DFT results

compound; space group; functional; result
ThSiH2; P3m1, trigonal; r2SCAN; "cell volume V (Z = 1) 59.48 Å³; volume per atom 14.87 Å³"
Ca2NpIr3; R-3m, rhombohedral; r2SCAN; "cell volume V (hexagonal axes) 355.7 Å³; number of formula units Z 3"
tin(II) sulfide (SnS); P2_13, cubic; r2SCAN+rVV10; cell volume V (Z = 4) 212.5 Å³
ordered Hf0.5Zr1.5Pd; P4mm, tetragonal; HSE06; "cell volume V 119.1 Å³; number of atoms in the cell 6"
Nb2Au2Al; Cmmm; r2SCAN; cell volume V (Z = 2) 171.1 Å³
Pb2HfTiO6; P4mm, tetragonal; MACE-MPA-0 (machine-learned potential); cell volume V (10 atoms) 139.7 Å³
Pd5B; C2/m, monoclinic; r2SCAN; "cell volume V 333.1 Å³; number of atoms in the cell 24"
Cu2Sb-type MnAlGe; P4/nmm; r2SCAN; "cell volume V 89.04 Å³; number of formula units Z 2"
Li4Ni3Ti2O9; C2/m, monoclinic; r2SCAN; cell volume V (Z = 2) 312.8 Å³
Zr3BSe2; P63/mmc; r2SCAN; "cell volume V 221.2 Å³; number of atoms in the cell 12"
In7N2P3As2; Imm2, orthorhombic; GFN1-xTB (tight binding); "cell volume V 664.1 Å³; number of atoms in the cell 28"
Ba2CaPbTi4O12; I4/mmm, tetragonal; MACE-MPA-0 (machine-learned potential); "cell volume V (40 atoms) 505.7 Å³; volume per atom 12.64 Å³"
titanic chloride (TiCl4); P2_1/c, monoclinic; revPBE+D3; cell volume V (Z = 4) 575.6 Å³
TiIrO3; R3c, rhombohedral; PET-OMat-S (machine-learned potential); cell volume V (hexagonal axes, 30 atoms) 329.4 Å³
Sb2Se2Te; C2/m; BEEF-vdW; cell volume V (Z = 2) 316.7 Å³
NaTl2GaF6; P-3m1, trigonal; r2SCAN; "cell volume V 177.9 Å³; number of atoms in the cell 10"
NiAg; Pmma, orthorhombic; PBEsol; "cell volume V 53.95 Å³; number of formula units Z 2"
MoCu4; I4/m, tetragonal; vdW-DF2; cell volume V (10 atoms) 140.0 Å³
Mn4Co4Ni; P-3m1, trigonal; r2SCAN; cell volume V (Z = 1) 110.9 Å³
GePbN2O; Cm; PBEsol; "cell volume V 168.2 Å³; number of atoms in the cell 10"
TiSi4C5; R3m, rhombohedral; SevenNet-l3i5+D3(BJ) (machine-learned potential); cell volume V (hexagonal axes, Z = 3) 322.3 Å³
Ni3Bi2S2; C2/m, monoclinic; r2SCAN; "cell volume V (Z = 4) 514.6 Å³; volume per atom 18.38 Å³"
C11b molybdenum digermanide; -; LDA; "cell volume V 87.17 Å³; number of atoms in the cell 6; volume per atom 14.53 Å³"
VCoRh2; P4/mmm, tetragonal; r2SCAN; "cell volume V (Z = 1) 51.72 Å³; volume per atom 12.93 Å³"